PdAu2In6 (space group Immm) by DFT (PBEsol) → formation energy -0.3 eV per atom
Zr₂Zn₂Al (space group No. 65) by r2SCAN meta-GGA → volume 18 Å³ per atom
2H-SiC (space group P63mc) by r2SCAN+rVV10 → computed least direct gap 4.46 eV [measured: SiC (3C, F-43m): smallest direct gap = 6.0 eV (298 K)]
Zr₃RuGa₃Ge₂ (space group No. 189) by r2SCAN meta-GGA → density 7.77 g/cm³
Ti₂CoAl₃ (space group No. 166), at p = 2 GPa by EAM (force field) (remark: doubtful: it relaxed to a cell whose proportions differ from the given one's by over 8%) → lowest optical phonon at the zone centre (negative if imaginary) -40.35 cm⁻¹
Cs₃LaBr₆ (space group No. 15) by r2SCAN+rVV10 → electron density of states mass 21 m_e, effective density of conduction states at 300 K 2.5e+21 per cm³, distance to the next conduction band 0.00 eV, hole mass 8.4 m_e, hole density of states mass 6.8 m_e, effective density of valence states at 300 K 4.5e+20 per cm³
LiCuPu₂O₈ (space group No. 65) by r2SCAN meta-GGA → volume 12 Å³ per atom
In₅AlN₄Sb₂ (space group No. 25) by r2SCAN meta-GGA → formation energy 0.0 eV per atom
Cs2Li2CdCl6 (space group C2/m) by r2SCAN+rVV10 → distance to the next valence band 0.06 eV
KNaEuTaO₅ (space group No. 129) by r2SCAN meta-GGA → electrons per atom (filled shells, K 3p) 6.0, band centre from the valence band top (filled shells, K 3p) -12.92 eV, electrons per atom (filled shells, Eu 5d) 1.1, band centre from the valence band top (filled shells, Eu 5d) -2.94 eV, electrons per atom (filled shells, Eu 4f) 6.2, band centre from the valence band top (filled shells, Eu 4f) -0.75 eV
Sb₂Se₂S (space group No. 166) by r2SCAN+rVV10 → shear modulus 23 GPa, Young's modulus 56 GPa
TiRh₂ (space group No. 12) by HSE06 hybrid DFT → density of states within about 0.4 eV of the Fermi level 0.528 states/eV per atom
Sr2P6O17 (space group P21), Sr vacancy, site 2a at 0.19 0 0.38 by r2SCAN with HSE06 band edges → unpaired electrons (charge 0) 0.00, unpaired electrons (charge -1) 1, unpaired electrons (charge -2) 0.00
BaScSe3 (space group C2/m) by r2SCAN+rVV10 → computed band gap 1.7 eV
Ta₃Cu₂AuZn₆ (space group No. 65) by HSE06 hybrid DFT → formation energy -0.1 eV per atom
C10H23N2O2PS2 (space group P-1) by r2SCAN+rVV10 → nearest neighbours (P–S) 1.92 Å